Task: estimate the r2SCAN+rVV10 result for Ca4As3 in I-43d, cubic.
Answer: shear elastic modulus 26.8 GPa, Young's modulus E 68.4 GPa, negative ratio of transverse to axial strain 0.27, mass per unit volume 3.65 g/cm3, K 50.5 GPa and universal anisotropy index (5G_V/G_R + K_V/K_R − 6) 0.40

Q: What does r2SCAN+U give for Ba3Mn2ScO9 in P6_3/mmc, hexagonal (at 300 K)?
A: The median MFP of heat-carrying phonons is 46 nm, the median velocity of the phonons responsible for heat conduction is 3.1 km s⁻¹ and the median τ_ph (heat carriers) is 13 ps.